With r2SCAN, we obtain for monoclinic Pd3TbBa4O12 in C2/m (remark: 4f levels left out) a computed insulating-spin bandgap of 2.19 eV.

With HSE06+D3(BJ), we obtain for rhombohedral Bi2Sb2S3Te3 in R-3m (+4.5% shear deformation between [1-100] and [0001]) an E_strain of 6.246 meV/atom and a shear stress σs of 1.663 GPa.

Calculations on Mn5Ga2Al in I4/mmm with r2SCAN yield a shear modulus of elasticity of 62 GPa.

Calculations on TaMoFe4 in F-43m with r2SCAN yield an unscreened plasma frequency of 3.08 eV, an RMS Fermi velocity of 3.02 ×10⁵ m/s, a resistivity–mean free path product (ρλ) of 16.5 ×10⁻¹⁶ Ω m² and a degree of transport spin polarisation of -54 %.

With r2SCAN, we obtain for the inner-shell 2p electrons of Ti atoms in AlB2-type TiB2 (reference: titanium, in space group 194) a Fermi-referenced EB of 454.32 eV, a BE shift of 0.52 eV, an initial-state component of the XPS chemical shift of 0.18 eV and a final-state contribution to the core-level shift of 0.34 eV.

Calculations on a (10-11) slab of rhombohedral Au5Cu9 in R-3m with r2SCAN yield a surface energy per unit area of 1.1 J m-2.

Calculations on p-type transport in tetragonal Ag3AsSe4 in I-42m with r²SCAN+SOC (remark: The undoped crystal's own electrons and holes change the coefficient by 10 μV/K or more up to 10¹⁹ per cm³ at 300 K, up to 10²⁰ at 600 K and up to 10²⁰ at 900 K, and the second set's often at heavier doping and lower temperature too. Those values, of which some even have their sign reversed, hang on the gap, and on giving electrons and holes the same relaxation time. r2SCAN usually makes a gap too narrow. HSE06 gives these bands a gap of 0.56 eV) yield a highest power factor normalised by the relaxation time at 300 K of 26 ×10¹⁰ W/(m K² s), a highest power factor normalised by the relaxation time at 600 K of 61 ×10¹⁰ W/(m K² s) and a highest power factor normalised by the relaxation time at 900 K of 77 ×10¹⁰ W/(m K² s).

Calculations on triclinic CuC10N2H6I4Br2 in P-1 with r²SCAN+rVV10 yield a computed smallest valence-to-conduction band separation at the same k-point of 1.42 eV and a computed band gap with SOC of 1.12 eV.

With CHGNet 0.3.0 (machine-learned potential), we obtain for tetragonal HfS in I41md (same cell size and shape as TiS) (remark: without LO-TO splitting) a top zone-centre optical mode of 425 cm^-1.

Calculations on hexagonal Ga3Hf10Sb3 in P-62m with r2SCAN yield a Ga-site Vzz of 6.07 ×10²¹ V/m², a ηQ(Ga) of 0.69, an absolute value of eQV_zz/h at the gallium nucleus of 25.1 MHz, a highest Ga NQR frequency of 13.5 MHz, a Sb-site Vzz of -9.77 ×10²¹ V/m² and a ηQ(Sb) of 0.95.

Calculations on tetragonal AlPtIrTi in I-4m2 with r2SCAN yield an Ir–Al nearest-neighbor distance of 2.70 Å, a Ti–Ir nearest-neighbor distance of 2.70 Å and a Ti–Pt nearest-neighbor distance of 2.70 Å.

With r2SCAN, we obtain for monoclinic Li5SbO4 in P21/m an average net Bader charge per Li atom of 0.89 e, an average net Bader charge per Sb atom of 1.69 e and an average net Bader charge per O atom of -1.53 e.